| Formula | Space group | Theory | Remark | Result |
|---|---|---|---|---|
| Ni2MnGa | Fm-3m | PBE | - | unit cell volume (16 atoms) 195.8 Å³ |
| AlGa3AsP2Sb | Pmm2 | PBEsol | - | volume of the conventional unit cell 181.7 Å³; number of atoms in the cell 8 |
| Ac2CdO4 | I4/mmm | N12 | - | unit-cell volume 231.2 Å³; number of atoms in the cell 14 |
| Mg4RbCs3P4 | I4mm | HSE06 | - | volume of the conventional unit cell 694.6 Å³; number of formula units Z 2 |
| MgSiO3 | Pbca | rigid-ion Morse (force field) | - | unit cell volume 861.6 Å³; number of formula units Z 16 |
| Mn2NaAs2 | P4mm | r2SCAN | - | volume of the unit cell (5 atoms) 117.8 Å³ |
| InCaSe2 | P4/nmm | r²SCAN+rVV10 | - | unit-cell volume 203.9 Å³; number of atoms in the cell 8; volume per atom 25.49 Å³ |
| NaLi2ScP2 | P-3m1 | HSEsol | - | cell volume (Z = 1) 97.62 Å³ |
| Sn4IrRh | P4/mmm | r2SCAN | - | cell volume (Z = 1) 128.4 Å³ |
| La2GaAl2Sn | Imm2 | PET-MAD-S 1.6 (machine-learned potential) | - | cell volume V 307.3 Å³; number of atoms in the cell 12 |
| lithium tetrachlorogallate | I-4 | r2SCAN | doubtful: it relaxed to a cell whose proportions differ from the given one's by over 8% | volume of the unit cell (Z = 2) 317.7 Å³ |
| V6LiO13 | C2/m | r²SCAN+U | - | cell volume V (80 atoms) 900.0 Å³ |
| LaMgSi2 | Cmmm | r2SCAN | - | unit-cell volume (16 atoms) 346.6 Å³ |
| lithium chloride | P63/mmc | PBEsol | - | volume of the unit cell 76.93 Å³; number of atoms in the cell 4 |
| CdZnTe2 | P-4m2 | PBE | - | volume of the conventional unit cell 131.0 Å³; number of formula units Z 1 |
| GaPt2Fe | I4/mmm | PET-OMat-S (machine-learned potential) | - | unit cell volume (8 atoms) 116.0 Å³ |
| PbGa2O4 | Ama2 | PBE | - | unit cell volume 444.1 Å³; number of atoms in the cell 28 |
| AgCu2Pd6 | Fmmm | r2SCAN | - | volume of the unit cell (36 atoms) 520.6 Å³ |
| L10 platinum manganese | - | r²SCAN0 | - | unit cell volume 30.16 Å³; number of atoms in the cell 2; volume per atom 15.08 Å³ |
| Zr2PbCaO6 | Pmm2 | MACE-MPA-0 (machine-learned potential) | - | cell volume 150.5 Å³; number of formula units Z 1 |
| rock-salt ZrN | Fm-3m | vdW-DF | - | conventional cell volume 100.2 Å³; number of formula units Z 4 |
| In2CaSi2 | P4mm | PBEsol | - | conventional cell volume 135.3 Å³; number of formula units Z 1 |
| Rh2AgZn3 | Cmmm | r2SCAN | - | volume of the conventional unit cell 166.7 Å³; number of atoms in the cell 12 |
| face-centered cubic elemental rhodium | - | PBE | - | unit cell volume 56.33 Å³; number of atoms in the cell 4 |
| Zn2HgCd3S6 | P3m1 | PBE | - | cell volume V (Z = 1) 290.1 Å³ |
| zinc orthosilicate | Fd-3m | r2SCAN | - | cell volume (56 atoms) 540.0 Å³ |
| CdPtHf | P21/m | PET-OMat-S (machine-learned potential) | - | unit cell volume (Z = 2) 113.9 Å³ |
| titanium | Fm-3m | PW91 | - | unit cell volume (4 atoms) 69.52 Å³; volume per atom 17.38 Å³ |
| CdMg2O3 | Cc | PBEsol | - | unit-cell volume (24 atoms) 315.5 Å³ |
| Ag2Cu | P4/mmm | MACE-MPA-0 (machine-learned potential) | - | volume of the unit cell (6 atoms) 96.37 Å³ |
| ZrO2 | Pnma | vdW-DF-cx | - | cell volume 169.7 Å³; number of formula units Z 4 |
| Li3TcO5 | P-1 | r²SCAN+rVV10 | - | unit cell volume 195.1 Å³; number of formula units Z 2 |